Crystal	Symmetry	Functional	Result
ordered Mg0.5Cd0.25Zn0.25O	P4mm, #99	RPBE	unit cell volume 90.99 Å³; number of atoms in the cell 8
Ti2NbWCo4Al4	Cm, #8	PBEsol	volume of the conventional unit cell 320.4 Å³; number of atoms in the cell 24
Rh4PtIn5	P4/mmm, #123	r2SCAN	unit cell volume (Z = 1) 167.0 Å³
CuAu-ordered Ga0.5Al0.5N	-	LDA	conventional cell volume (4 atoms) 43.54 Å³
Mg5AlSn4	P4/mmm, #123	r2SCAN	cell volume (Z = 1) 225.4 Å³
Fe4STe3	Fmm2	PBE	cell volume (32 atoms) 710.1 Å³
CdI2Cl	C2	HSE06	unit cell volume 743.0 Å³; number of atoms in the cell 16
MnFe2Al3	Cmmm	PBEsol	unit cell volume 148.7 Å³; number of formula units Z 2
Mo2WCo3AlGe2	Pm, #6	PBEsol	unit cell volume (Z = 1) 117.8 Å³; volume per atom 13.09 Å³
ordered In0.5Al0.5Sb	Pmn21, #31	r2SCAN	conventional cell volume (8 atoms) 257.1 Å³; volume per atom 32.14 Å³
Tl3BO3	P63/m	r2SCAN	unit cell volume 281.0 Å³; number of atoms in the cell 14
Gd2Zn6Ge3	P-62m, #189	r2SCAN	unit cell volume (11 atoms) 197.8 Å³
Fe2P-type Pd2Si	-	WC	cell volume (9 atoms) 125.9 Å³
Os4IrCoSi2	P-4m2	PBEsol	volume of the unit cell 104.4 Å³; number of atoms in the cell 8
PdTe	P42/mmc, #131	r2SCAN	cell volume V 109.2 Å³; number of atoms in the cell 4; volume per atom 27.30 Å³
Ta3Mo3N4	P4mm, #99	PBEsol	unit-cell volume (10 atoms) 114.2 Å³
TaGe	F-43m	PBE	conventional cell volume (8 atoms) 200.4 Å³
Zn2HgS3	P1, #1	r²SCAN+rVV10	unit cell volume (12 atoms) 231.5 Å³
CaIrNiP2	I-4m2, #119	PET-OMat-S (machine-learned potential)	volume of the conventional unit cell 153.8 Å³; number of formula units Z 2
Nb2Co	I4/mcm, #140	BLYP	conventional cell volume 193.9 Å³; number of atoms in the cell 12
KPdIn	F-43m, #216	PBE	unit cell volume 349.6 Å³; number of atoms in the cell 12
Pt5Sn	Cmmm	PBE	unit cell volume (Z = 2) 196.3 Å³; volume per atom 16.36 Å³
SnSi4GeC4	Cm, #8	PBE	volume of the unit cell 265.8 Å³; number of formula units Z 2; volume per atom 13.29 Å³
Ga4N2AsSb	Pmm2, #25	r2SCAN	unit cell volume 146.9 Å³; number of atoms in the cell 8
tetragonal WSi2	I4/mmm, #139	HSE06+D3	conventional cell volume 77.16 Å³; number of formula units Z 2
HgZnSTe	R3m, #160	PET-MAD-S 1.6 (machine-learned potential)	unit cell volume (hexagonal axes) 326.3 Å³; number of formula units Z 3
Np	Im-3m, #229	r2SCAN	cell volume V (2 atoms) 34.38 Å³
AgFeZrF7	Cmcm, #63	PBE+U	unit-cell volume 582.4 Å³; number of formula units Z 4
LiZnPS4	I-4	PBEsol	cell volume (Z = 2) 290.5 Å³; volume per atom 20.75 Å³
Ti5Ga	Cmmm, #65	r²SCAN+SOC	unit cell volume 198.7 Å³; number of formula units Z 2
InAlAsSb	Pmm2	PET-MAD-S 1.6 (machine-learned potential)	cell volume 114.7 Å³; number of atoms in the cell 4
Sr2TlInBr2Cl4	P1, #1	MACE-MPA-0 (machine-learned potential)	unit-cell volume (Z = 1) 367.9 Å³